GaS0.886Te0.114 (space group P63/mmc), random substitutional alloy | hybrid DFT (HSE06) (remark: The cell didn't keep the structure that is given, since the atoms of one kind of site moved 0.13 Å together, so its values are those of a distorted form) | calculated E_gap: 2.25 eV
CI4 (space group I-42m), -1.6% uniaxial strain along [110] | HSE06+D3 | calculated E_gap: 2.20 eV
BaMg2AuZn (space group I4mm), (100) surface, 6.7 Å film | MS1 | calculated E_gap: 0.00 eV
LiZnFeO3 (space group C2) | hybrid DFT (HSE06) | calculated E_gap: 3.25 eV
CoPa2SnO8 (space group Cmmm) | hybrid DFT (HSE06) | calculated E_gap: 4.22 eV
AlB3Sb4 (space group Cm) | rSCAN | calculated E_gap: 0.28 eV
ZrTa2Rh9 (space group P-3m1), +2% [11-20] uniaxial strain | hybrid DFT (HSE06) | calculated E_gap: 0.00 eV
BaMnNiAs2 (space group I-4m2) | hybrid DFT (HSE06) | calculated E_gap: 0.00 eV
AlIn3S2Se4 (space group Cm) | hybrid DFT (HSE06) | calculated E_gap: 2.31 eV
CaAlSnN3 (space group Pmn21) | hybrid DFT (HSE06) | calculated E_gap: 2.85 eV
Sc2OCl3 (space group C2/m) | hybrid DFT (HSE06) | calculated E_gap: 1.44 eV
MgHf4Zn (space group P4/mmm), (110) slab, 8.9 Å thick | hybrid DFT (HSE06) | calculated E_gap: 0.00 eV
BaPbTe2 (space group R-3m), keeping the BaCaTe2 lattice | hybrid DFT (HSE06) | calculated E_gap: 2.24 eV
HfZr2Co2 (space group P4/mbm) | DFT (r2SCAN) | calculated E_gap: 0.00 eV
La2AlRhO6 (space group Fm-3m) | DFT (r2SCAN) | calculated E_gap: 1.83 eV
SrMg2Ag4 (space group I4/mmm), +2% [110] uniaxial strain | hybrid DFT (HSE06) | calculated E_gap: 0.00 eV